Within r2SCAN+rVV10, Ca3Au2Bi [Pnma, #62] is found to have an E_f of -0.86 eV/atom. Within GFN1-xTB (tight binding), Nb15Co [Cmmm, #65] ([010] axis strained uniaxially by -1.6%) is found to have a cell volume per atom of 18.4 Å^3/atom. Within r2SCAN meta-GGA, MnGa2TeS3 [P1, #1] is found to have a G of 21.9 GPa, a Young modulus of 55.8 GPa, a Poisson's coefficient ν of 0.28, a density of 4.07 g/cc, a bulk modulus of 40.7 GPa and a universal anisotropy index A^U of 1.4. Within r2SCAN meta-GGA, Ti2GaAl3 [Cmmm] is found to have an Al–Al nearest-neighbor distance of 2.67 Å, a closest Ti–Ga contact distance of 2.70 Å and a closest Ti–Al contact distance of 2.74 Å. Within r2SCAN+U, Ba4CoNbO8 [Cmmm, #65] (T/K = 300) is found to have a frequency ω at which the normalized cumulative κL of 100 nm grains reaches 50% of 61 cm^-1 and a frequency ω at which the normalized cumulative κL of 100 nm grains reaches 90% of 243 cm^-1. Within HSE06+D3(BJ), the Te(I) defect (next to 1 Ca and 2 Sr) in SrCaI4 [P2/m, #10] (site fraction 1/16) is found to have a calculated widest DOS gap near the Fermi level EF of 2.645 eV, a calculated E_LUMO − E_HOMO of 1.278 eV, a total magnetic moment per cell of 1 μ_B and a largest atomic spin magnetic moment of 0.610 μ_B. Within r2SCAN+rVV10, SnSTe [C2/m, #12] is found to have an electronic DOS in a window of about ±0.2 eV centered on the Fermi energy of 0.162 states/eV per atom. C12H34Gd2N2O26P4 [P-1] was studied in r2SCAN+rVV10 shifted to the HSE06 gap, where its n∞ equals 1.59, its optical permittivity ε_opt equals 2.53, its index of refraction at 589 nm equals 1.60, its zero-frequency electronic birefringence Δn(0) equals 0.048, its optical birefringence at 589 nm equals 0.051 and its Abbe coefficient equals 65. Cr8Ru [I4/mmm, #139] was studied in DFT (PBEsol), where its E_f equals 0.05 eV/atom. K2PaF6 [P-62m] was studied in r2SCAN meta-GGA, where its m*_DOS (electrons) equals 26 m_e, its conduction band effective density of states Nc at 300 K equals 3.4e+21 cm⁻³, its energy distance to the next-lowest conduction band with the same spin orientation equals 0.09 eV, its mdh* equals 26 m_e, its effective density of states for holes at T = 300 K equals 3.3e+21 cm⁻³ and its spacing between the uppermost valence band and the next one of like spin equals 0.13 eV. MgTiIrZn [F-43m, #216] was studied in r2SCAN meta-GGA, where its bulk modulus B equals 147 GPa. Within r2SCAN meta-GGA, Ca3B2S6 [C2/c, #15] is found to have a CBM effective mass of 1.80 m_e. Mg3Ga2 [Immm, #71] was studied in r2SCAN meta-GGA, where its E_f equals -0.13 eV/atom. Within r2SCAN meta-GGA, Ba2Sb2O5 [Pnma, #62] is found to have an energy separation between the two highest valence bands of 0.00 eV. Within r2SCAN+rVV10, Mg2IBr3 [P-3m1, #164] is found to have a m*_DOS (electrons) of 0.30 m_e, a conduction band effective density of states Nc at 300 K of 4e+18 cm⁻³, an energy difference between the first and second conduction bands of 0.39 eV, a hole effective mass of 2.2 m_e, a mdh* of 7.5 m_e and an effective density of states for holes at T = 300 K of 5.1e+20 cm⁻³. Within r2SCAN+rVV10, Tl4MgTe3 [I4/mcm, #140] is found to have an E_f of -0.45 eV/atom. A (11-20)-oriented surface of ScAgTe2 [R3m, #160] (4.2 Å slab) was studied in DFT-LDA, where its valence band maximum below the vacuum level equals 5.73 eV. Within r2SCAN+rVV10 with HSE06 band edges, CoSb3 (110) covered by NbP (101) (remark: this method failed a lab check: a barrier's change between two metals on one substrate) is found to have a Schottky barrier height for electrons of 0.568 eV and a Schottky barrier height for holes of 0.226 eV. Ga on Ti's site in amorphous TiO2 (mean over sites) was studied in r2SCAN meta-GGA (remark: the same calculation in HSE06 failed its lab check; a learned potential made the glass), where its (0/−1) acceptor level above the valence band equals 0.49 eV, its (−1/−2) double acceptor level above the valence band equals 2.92 eV, its (−2/−3) triple acceptor level above the valence band equals 3.08 eV and its (−1/−3) transition level above the valence band equals 3.00 eV. Hf2CuGe4 [Cmcm, #63] was studied in r2SCAN, from the optical spectrum, where its ħω_p (Drude) equals 3.71 eV. Within r2SCAN+rVV10 with HSE06 band edges, the v(Sb) defect in ZnAlSbTe [R3m, #160] (at the allowed chemical potentials that minimize its formation energy) (remark: further charges may be stable) is found to have a formation energy in the +3 charge state with the Fermi level at the valence band maximum of 2.48 eV, a formation energy in the +2 charge state with the Fermi level at the valence band maximum of 2.72 eV, a formation energy in the +1 charge state with the Fermi level at the valence band maximum of 2.50 eV, a formation energy in the 0 charge state with the Fermi level at the valence band maximum of 3.16 eV, a formation energy in the -1 charge state with the Fermi level at the valence band maximum of 3.93 eV and a formation energy in the -2 charge state with the Fermi level at the valence band maximum of 5.34 eV. K2Sr2RuNb3O12 [Cmmm, #65] (double counting: following, bands: r2scan, kelvin: 600) was studied in r2SCAN+DMFT at 600 K, paramagnetic, where its band gap of the paramagnetic state from DMFT equals 0.0 eV, its maximum persistent local magnetic moment along one axis in the paramagnetic state (DMFT) equals 0.41 μ_B and its maximum instantaneous local moment along a single axis (DMFT) equals 1.37 μ_B. Ca3Ir3Si8 [F-43m, #216] was studied in r2SCAN meta-GGA, where its number of interstitial electrons per formula unit equals 0.19. Within r2SCAN meta-GGA, In2Ga4Sn3 [C2/m] is found to have a Ga–Ga nearest-neighbor distance of 2.65 Å, a closest In–Ga contact distance of 2.87 Å and a closest Ga–Sn contact distance of 2.88 Å.